{"compound": "PtAlCu2", "space_group": "I-4m2", "method": "r2SCAN", "conventional cell volume [Å³]": 103.9, "number of formula units Z": 2}
{"compound": "trigonal SSeW", "space_group": "P-3m1, no. 164", "method": "LDA", "conventional cell volume (Z = 2) [Å³]": 110.5, "volume per atom [Å³]": 18.41}
{"compound": "tetragonal MoN4Ti4", "space_group": "I4/m, no. 87", "method": "r2SCAN", "conventional cell volume (Z = 2) [Å³]": 187.0}
{"compound": "cubic La2ORe2", "space_group": "Fd-3m, no. 227", "method": "r2SCAN", "conventional cell volume [Å³]": 2334, "number of atoms in the cell": 120, "volume per atom [Å³]": 19.45}